{"formula": "orthorhombic La3Pd4Sn4", "sg": "Immm", "xc": "r²SCAN", "ΔE_hull [meV per atom]": 84, "E_coh [eV/atom]": 4.59, "Fermi-level density of states [per eV per atom]": 0.62, "unenhanced Sommerfeld coefficient γ [mJ/(mol K²)]": 16.1, "ρ_calc [g cm⁻³]": 8.50, "formation enthalpy with spin-orbit coupling [eV/atom]": -0.842}
{"formula": "monoclinic Au2La2Rh", "sg": "C2/m", "xc": "r²SCAN", "ΔE_hull [meV per atom]": 4, "E_coh [eV/atom]": 4.88, "Fermi-level density of states [per eV per atom]": 0.61, "unenhanced Sommerfeld coefficient γ [mJ/(mol K²)]": 7.20, "ρ_calc [g cm⁻³]": 10.33, "formation enthalpy with spin-orbit coupling [eV/atom]": -0.861}